Calculated properties

With r2SCAN+rVV10 with HSE06 band edges, we obtain for the cubic Al (110)/cubic BP (110) contact (remark: this method failed a lab check: a barrier's change between two metals on one substrate) an electron barrier of 1.41 eV and a hole barrier of 0.536 eV.